Simulation summary

At the DFT-HSE06 level, MgSeTe2Zn2 [P3m1] (+3.6% strain along the [0001] axis, no transverse cell relaxation) shows a computed smallest direct gap of 1.376 eV.
At the PBE0@PBE level, demicheleite-(Cl) (bismuth sulfochloride) [Pnma] shows a computed smallest direct gap of 3.281 eV. Experiment gives BiSCl (Pnma) a band gap of 1.89 eV (SbSI type).
According to HSEsol, Al4S4SeTe [Cm] (-4.5% biaxial strain parallel to (100)) has a computed smallest direct gap of 1.550 eV.
At the SCAN+rVV10 level, AgAuCl6 [P312] (+2.25% biaxial strain parallel to (0001)) shows a computed smallest direct gap of 0.719 eV.